First-principles data

With r²SCAN+rVV10, we obtain for Co2PdTe3 (P21/m) a Co-site μ_spin magnitude (incl. SOC) of 1.77 μ_B and a net spin moment μ_S from a spin-orbit calculation of 0.08 μB per formula unit.
Calculations on Sr2WMoO6 (P21/c) with r²SCAN+U yield a W-site μ_spin magnitude (incl. SOC) of 0.40 μ_B and a Mo-site μ_spin magnitude (incl. SOC) of 1.62 μ_B.
Calculations on SrCaMnWO6 (F-43m) with r²SCAN+U yield a Mn-site μ_spin magnitude (incl. SOC) of 4.12 μ_B.
With r2SCAN, we obtain for BaPbTc2O8 (C2/m) a Tc-site μ_spin magnitude (incl. SOC) of 0.40 μ_B.
With r2SCAN, we obtain for PbYbF5 (C2/c) an Yb-site μ_spin magnitude (incl. SOC) of 0.89 μ_B and a net spin moment μ_S from a spin-orbit calculation of 0.92 μB per formula unit.
With r²SCAN+rVV10, we obtain for Cs2PuBr6 (Fm-3m) a Pu-site μ_spin magnitude (incl. SOC) of 3.81 μ_B.
With r2SCAN, we obtain for Co5Pt4 (I4/mmm) a Co-site μ_spin magnitude (incl. SOC) of 2.13 μ_B, a Pt-site μ_spin magnitude (incl. SOC) of 0.36 μ_B and a net spin moment μ_S from a spin-orbit calculation of 11.42 μB per formula unit.
Calculations on Ba3CaRe2O9 (P-3m1) with r2SCAN yield a Re-site μ_spin magnitude (incl. SOC) of 0.63 μ_B.
Calculations on Pd4Pt3Cu (C2/m) with r2SCAN yield a Pd-site μ_spin magnitude (incl. SOC) of 0.00 μ_B, a Pt-site μ_spin magnitude (incl. SOC) of 0.00 μ_B and a net spin moment μ_S from a spin-orbit calculation of 0.00 μB per formula unit.
With r2SCAN, we obtain for CuPtSbO6 (P-31c) a Cu-site μ_spin magnitude (incl. SOC) of 0.87 μ_B, a Pt-site μ_spin magnitude (incl. SOC) of 0.17 μ_B and a net spin moment μ_S from a spin-orbit calculation of 1.93 μB per formula unit.
With r²SCAN+U, we obtain for BiCoOsO6 (P312) an Os-site μ_spin magnitude (incl. SOC) of 0.85 μ_B and a net spin moment μ_S from a spin-orbit calculation of 1.86 μB per formula unit.
With r²SCAN+rVV10, we obtain for MnInZrTe3 (Cmcm) a Mn-site μ_spin magnitude (incl. SOC) of 4.03 μ_B and a Zr-site μ_spin magnitude (incl. SOC) of 0.34 μ_B.
Calculations on Sr2PuHfN4 (P2/m) with r2SCAN yield a Pu-site μ_spin magnitude (incl. SOC) of 3.46 μ_B and a net spin moment μ_S from a spin-orbit calculation of 3.84 μB per formula unit.
Calculations on FeRhIr3B3 (Pmmm) with r2SCAN yield a Fe-site μ_spin magnitude (incl. SOC) of 3.34 μ_B and a Rh-site μ_spin magnitude (incl. SOC) of 0.30 μ_B.
Calculations on Ca2AgWO6 (P21/c) with r2SCAN yield an Ag-site μ_spin magnitude (incl. SOC) of 0.38 μ_B.
With r2SCAN, we obtain for Au(AsF6)F (Imma) an Au-site μ_spin magnitude (incl. SOC) of 0.44 μ_B and a net spin moment μ_S from a spin-orbit calculation of 0.09 μB per formula unit.
With r2SCAN, we obtain for Fe3Pt12Zn (P4/mmm) a Fe-site μ_spin magnitude (incl. SOC) of 3.57 μ_B.
With r2SCAN, we obtain for Nb2VSn (P42/mmc) a V-site μ_spin magnitude (incl. SOC) of 1.63 μ_B.
With r2SCAN, we obtain for Pb2EuAtF5 (P4/nmm) a Eu-site μ_spin magnitude (incl. SOC) of 6.75 μ_B and a net spin moment μ_S from a spin-orbit calculation of 6.90 μB per formula unit.
Calculations on Ca2HfMoO6 (P21/c) with r²SCAN+U yield a Mo-site μ_spin magnitude (incl. SOC) of 1.10 μ_B.
With r²SCAN+rVV10, we obtain for NpO2Cl (P21/m) a Np-site μ_spin magnitude (incl. SOC) of 1.60 μ_B.
Calculations on K2CeBiS4 (P2/m) with r²SCAN+rVV10 yield a Ce-site μ_spin magnitude (incl. SOC) of 0.98 μ_B and a net spin moment μ_S from a spin-orbit calculation of 0.99 μB per formula unit.
With r²SCAN+U, we obtain for Ac3Al2MoO9 (P-3m1) a Mo-site μ_spin magnitude (incl. SOC) of 1.63 μ_B.
Calculations on URhIn (P-62m) with r2SCAN yield a U-site μ_spin magnitude (incl. SOC) of 1.99 μ_B.